First-principles data

NiTe4 (I-4m2) | hybrid DFT (HSE06) | computed band gap: 0.00 eV
Pt2SeS4 (Cmcm) | r²SCAN+rVV10 | computed band gap: 0.51 eV
barium aluminum tantalate (Fm-3m) | DFT-PBE | computed band gap: 3.64 eV
TiHg3Se2F6 (P-3m1) | hybrid DFT (HSE06) | computed band gap: 3.76 eV
Ru4NbTi (F-43m), in the unit cell of TiNbCo4 | DFT-PBE | computed band gap: 0.00 eV
Al3PSb2 (I-4m2) | GW (G0W0@PBEsol) | computed band gap: 1.45 eV
antifluorite silver(I) telluride | hybrid DFT (HSE06) | computed band gap: 0.06 eV [expt.: Ag2Te (α, monoclinic, P21/c): band gap = 0.1 eV]
K2Tl4C3O9 (Cm) | DFT (r2SCAN) | computed band gap: 3.53 eV
Tl2MgMnO6 (R-3) | DFT (r2SCAN) | computed band gap: 1.46 eV
cubic diamond (carbon) | hybrid DFT (HSE06) | computed band gap: 5.79 eV [expt.: band gap = 5.4 eV (diamond, 300 K)]
K2PtH5 (P4/mmm) | r²SCAN+rVV10 | computed band gap: 0.00 eV
EuCr2As2 (I4/mmm) | DFT (r2SCAN) | computed band gap: 0.00 eV
Li3Pd2Pt (P-6m2) | rev-vdW-DF2 | computed band gap: 0.00 eV
KCdSb (P4/nmm) | r²SCAN+rVV10 | computed band gap: 0.07 eV
CaZnSn (P63mc) | DFT (r2SCAN) | computed band gap: 0.00 eV
ScKSe2 (R-3m) | hybrid DFT (HSE06) | computed band gap: 2.29 eV